Calculated properties

Cd3SeS2 in Fdd2 by r²SCAN+rVV10 -> conduction-band density-of-states effective mass 0.13 m0, Nc at 300 K 1.2e+18 cm⁻³, energy difference between the first and second conduction bands 1.93 eV, hole effective mass 0.85 m0, hole DOS mass mdh 1.8 m0, effective density of states for holes at T = 300 K 5.9e+19 cm⁻³
CaTiWP3O12 in Cc by r²SCAN+U -> conduction-band density-of-states effective mass 4.3 m0, Nc at 300 K 2.3e+20 cm⁻³, spacing of the two lowest conduction bands in the spin channel of the CBM 0.02 eV, energy offset to the CBM of the other spin channel 0.80 eV, hole effective mass 19 m0, hole DOS mass mdh 7.8 m0
NpSrNaBr6 in P-31c by r²SCAN+rVV10 -> conduction-band density-of-states effective mass 18 m0, Nc at 300 K 2e+21 cm⁻³, spacing of the two lowest conduction bands in the spin channel of the CBM 0.00 eV, energy offset to the CBM of the other spin channel 0.79 eV, hole DOS mass mdh 8.6 m0, effective density of states for holes at T = 300 K 6.3e+20 cm⁻³
Ga2Cs4Se5 in P-1 by r²SCAN+rVV10 -> conduction-band density-of-states effective mass 1.6 m0, Nc at 300 K 5.1e+19 cm⁻³, energy difference between the first and second conduction bands 0.03 eV, hole effective mass 9.4 m0, hole DOS mass mdh 8.7 m0, effective density of states for holes at T = 300 K 6.4e+20 cm⁻³
NpTl3Sb3Se8 in R-3m by r²SCAN+rVV10 -> conduction-band density-of-states effective mass 0.18 m0, Nc at 300 K 1.9e+18 cm⁻³, spacing of the two lowest conduction bands in the spin channel of the CBM 0.18 eV, hole effective mass 0.28 m0, hole DOS mass mdh 0.25 m0, effective density of states for holes at T = 300 K 3.1e+18 cm⁻³
Bi2YLi3S6 in C2/m by r²SCAN -> conduction-band density-of-states effective mass 1.0 m0, Nc at 300 K 2.5e+19 cm⁻³, energy difference between the first and second conduction bands 0.65 eV, hole effective mass 0.49 m0, hole DOS mass mdh 0.68 m0, effective density of states for holes at T = 300 K 1.4e+19 cm⁻³
AgHg2GaF8 in C2/m by r²SCAN -> conduction-band density-of-states effective mass 0.53 m0, Nc at 300 K 9.6e+18 cm⁻³, energy difference between the first and second conduction bands 2.54 eV, hole effective mass 3.7 m0, hole DOS mass mdh 11 m0, effective density of states for holes at T = 300 K 9.4e+20 cm⁻³
aluminum hydride in Pnnm by r²SCAN -> conduction-band density-of-states effective mass 0.96 m0, Nc at 300 K 2.4e+19 cm⁻³, energy difference between the first and second conduction bands 0.46 eV, hole effective mass 0.88 m0, hole DOS mass mdh 2.2 m0, effective density of states for holes at T = 300 K 8.1e+19 cm⁻³
BaB4Se7 in Pmn21 by r²SCAN -> conduction-band density-of-states effective mass 1.9 m0, Nc at 300 K 6.7e+19 cm⁻³, energy difference between the first and second conduction bands 0.05 eV, hole effective mass 0.82 m0, hole DOS mass mdh 1.1 m0, effective density of states for holes at T = 300 K 3.1e+19 cm⁻³
PaBiNa2O6 in R3 by r²SCAN -> conduction-band density-of-states effective mass 2.6 m0, Nc at 300 K 1e+20 cm⁻³, energy difference between the first and second conduction bands 1.43 eV, hole effective mass 1.1 m0, hole DOS mass mdh 3.3 m0, effective density of states for holes at T = 300 K 1.5e+20 cm⁻³
K4RhSbCl12 in P4/mmm by r²SCAN+rVV10 -> conduction-band density-of-states effective mass 0.93 m0, Nc at 300 K 2.3e+19 cm⁻³, energy difference between the first and second conduction bands 1.91 eV, hole effective mass 2.7 m0, hole DOS mass mdh 3.9 m0, effective density of states for holes at T = 300 K 1.9e+20 cm⁻³
GaCuGeS4 in I-4 by r²SCAN -> conduction-band density-of-states effective mass 0.65 m0, Nc at 300 K 1.3e+19 cm⁻³, energy difference between the first and second conduction bands 0.73 eV, hole effective mass 1.3 m0, hole DOS mass mdh 4.2 m0, effective density of states for holes at T = 300 K 2.2e+20 cm⁻³
LaAlTe2 in Pm by r²SCAN+rVV10 -> conduction-band density-of-states effective mass 0.75 m0, Nc at 300 K 1.6e+19 cm⁻³, energy difference between the first and second conduction bands 0.70 eV, hole effective mass 0.20 m0, hole DOS mass mdh 0.44 m0, effective density of states for holes at T = 300 K 7.3e+18 cm⁻³
Zn3LaAs3 in P63/mmc by r²SCAN -> conduction-band density-of-states effective mass 1.2 m0, Nc at 300 K 3.2e+19 cm⁻³, energy difference between the first and second conduction bands 0.04 eV, hole effective mass 0.49 m0, hole DOS mass mdh 0.82 m0, effective density of states for holes at T = 300 K 1.9e+19 cm⁻³
ScMgRbF6 in Imma by r²SCAN -> conduction-band density-of-states effective mass 2.1 m0, Nc at 300 K 7.5e+19 cm⁻³, energy difference between the first and second conduction bands 0.02 eV, hole effective mass 17 m0, hole DOS mass mdh 11 m0, effective density of states for holes at T = 300 K 9.1e+20 cm⁻³
terbium metaborate in Pbcn by r²SCAN -> conduction-band density-of-states effective mass 1.1 m0, Nc at 300 K 2.7e+19 cm⁻³, energy difference between the first and second conduction bands 0.14 eV, hole effective mass 2.5 m0, hole DOS mass mdh 4.2 m0, effective density of states for holes at T = 300 K 2.2e+20 cm⁻³
quadruple perovskite Fe4Cu3TbO12 by r²SCAN+U -> conduction-band density-of-states effective mass 28 m0, Nc at 300 K 3.7e+21 cm⁻³, spacing of the two lowest conduction bands in the spin channel of the CBM 0.00 eV, hole effective mass 2.3 m0, hole DOS mass mdh 4.7 m0, effective density of states for holes at T = 300 K 2.6e+20 cm⁻³
SrNbB2O6 in P-1 by r²SCAN -> conduction-band density-of-states effective mass 3.6 m0, Nc at 300 K 1.7e+20 cm⁻³, spacing of the two lowest conduction bands in the spin channel of the CBM 0.05 eV, energy offset to the CBM of the other spin channel 0.48 eV, hole effective mass 6.5 m0, hole DOS mass mdh 6.2 m0
SnCs2Te4 in Pnma by r²SCAN+rVV10 -> conduction-band density-of-states effective mass 0.98 m0, Nc at 300 K 2.4e+19 cm⁻³, energy difference between the first and second conduction bands 0.27 eV, hole effective mass 1.3 m0, hole DOS mass mdh 2.4 m0, effective density of states for holes at T = 300 K 9.1e+19 cm⁻³
InFeCsH6 in P312 by r²SCAN -> conduction-band density-of-states effective mass 3.2 m0, Nc at 300 K 1.4e+20 cm⁻³, energy difference between the first and second conduction bands 1.22 eV, hole effective mass 11 m0, hole DOS mass mdh 15 m0, effective density of states for holes at T = 300 K 1.5e+21 cm⁻³
VMg2Ac3O9 in P-3m1 by r²SCAN -> conduction-band density-of-states effective mass 5.5 m0, Nc at 300 K 3.2e+20 cm⁻³, energy difference between the first and second conduction bands 0.10 eV, hole effective mass 2.0 m0, hole DOS mass mdh 3.9 m0, effective density of states for holes at T = 300 K 1.9e+20 cm⁻³
monoclinic rubidium molybdate by r²SCAN -> conduction-band density-of-states effective mass 3.8 m0, Nc at 300 K 1.9e+20 cm⁻³, energy difference between the first and second conduction bands 0.08 eV, hole effective mass 6.9 m0, hole DOS mass mdh 5.4 m0, effective density of states for holes at T = 300 K 3.1e+20 cm⁻³
ReRaF6 in R-3m by r²SCAN -> conduction-band density-of-states effective mass 10 m0, Nc at 300 K 8.2e+20 cm⁻³, spacing of the two lowest conduction bands in the spin channel of the CBM 0.02 eV, energy offset to the CBM of the other spin channel 1.78 eV, hole effective mass 35 m0, hole DOS mass mdh 26 m0
SnHgK2Te4 in I-42m by r²SCAN+rVV10 -> conduction-band density-of-states effective mass 0.26 m0, Nc at 300 K 3.2e+18 cm⁻³, energy difference between the first and second conduction bands 2.25 eV, hole effective mass 0.75 m0, hole DOS mass mdh 2.0 m0, effective density of states for holes at T = 300 K 7.1e+19 cm⁻³
FrNaH2 in P4/nmm by r²SCAN -> conduction-band density-of-states effective mass 1.1 m0, Nc at 300 K 2.9e+19 cm⁻³, energy difference between the first and second conduction bands 0.00 eV, hole effective mass 1.6 m0, hole DOS mass mdh 2.8 m0, effective density of states for holes at T = 300 K 1.1e+20 cm⁻³
Cu5AgF12 in P-1 by r²SCAN -> conduction-band density-of-states effective mass 9.4 m0, Nc at 300 K 7.3e+20 cm⁻³, spacing of the two lowest conduction bands in the spin channel of the CBM 0.85 eV, hole effective mass 8.7 m0, hole DOS mass mdh 6.1 m0, effective density of states for holes at T = 300 K 3.8e+20 cm⁻³
PbCs2Cl2F2 in I4/mmm by r²SCAN+rVV10 -> conduction-band density-of-states effective mass 1.0 m0, Nc at 300 K 2.6e+19 cm⁻³, energy difference between the first and second conduction bands 0.06 eV, hole effective mass 0.74 m0, hole DOS mass mdh 1.8 m0, effective density of states for holes at T = 300 K 5.9e+19 cm⁻³
CsH2ICl8 in P-1 by r²SCAN+rVV10 -> conduction-band density-of-states effective mass 2.6 m0, Nc at 300 K 1e+20 cm⁻³, energy difference between the first and second conduction bands 0.21 eV, hole effective mass 5.2 m0, hole DOS mass mdh 7.7 m0, effective density of states for holes at T = 300 K 5.3e+20 cm⁻³
HfBaCl6 in C2/c by r²SCAN+rVV10 -> conduction-band density-of-states effective mass 5.7 m0, Nc at 300 K 3.4e+20 cm⁻³, energy difference between the first and second conduction bands 0.10 eV, hole effective mass 6.9 m0, hole DOS mass mdh 7.6 m0, effective density of states for holes at T = 300 K 5.3e+20 cm⁻³
FrHgPo in Immm by r²SCAN+rVV10 -> conduction-band density-of-states effective mass 0.57 m0, Nc at 300 K 1.1e+19 cm⁻³, energy difference between the first and second conduction bands 1.32 eV, hole effective mass 0.17 m0, hole DOS mass mdh 1.2 m0, effective density of states for holes at T = 300 K 3.5e+19 cm⁻³
C5H7BrO2 in P212121 by r²SCAN+rVV10 -> conduction-band density-of-states effective mass 7.2 m0, Nc at 300 K 4.8e+20 cm⁻³, energy difference between the first and second conduction bands 0.00 eV, hole effective mass 4.9 m0, hole DOS mass mdh 6.8 m0, effective density of states for holes at T = 300 K 4.5e+20 cm⁻³
betaII-lithium zinc silicate by r²SCAN -> conduction-band density-of-states effective mass 0.46 m0, Nc at 300 K 7.9e+18 cm⁻³, energy difference between the first and second conduction bands 2.62 eV, hole effective mass 4.8 m0, hole DOS mass mdh 6.4 m0, effective density of states for holes at T = 300 K 4.1e+20 cm⁻³